Calculated properties

C$_{15}$H$_{14}$F$_{3}$N$_{3}$O$_{3}$ in P$\bar{1}$ / r2SCAN+rVV10 shifted to the HSE06 gap / index of refraction at 589 nm for light polarized 14° from the c-axis 1.51 / refractive index at 589 nm for light polarized at 5° to a 1.69 / n(589 nm) at 30° from the b axis 1.81
Sc$_{2}$La$_{2}$Ge$_{2}$C in I4/mmm / DFT-r2SCAN / 4p orbital population per Ge atom (occupied states) 3.2 / E$_{F}$-referenced center of mass of the occupied Ge 4p partial DOS -1.75 eV / 2p orbital population per C atom (occupied states) 3.3 / E$_{F}$-referenced center of mass of the occupied C 2p partial DOS -2.28 eV
Al$_{2}$Ir$_{3}$Mg in Cmmm / DFT-r2SCAN / Mg-site V$_{zz}$ 0.50 ×10²¹ V/m² / EFG asymmetry (Mg) 0.14 / modulus of the magnesium nuclear quadrupole coupling e²Qq/h 2.39 MHz / highest zero-field quadrupole resonance frequency of the Mg nuclei 0.714 MHz / Al-site V$_{zz}$ -0.46 ×10²¹ V/m² / EFG asymmetry (Al) 0.29
SnPbO2 in Pm, 3 + 3 superlattice / DFT (LDA) / directional harmonic mean hole mass ⟨1/m$_{h}$*⟩⁻¹ 1.317 mₑ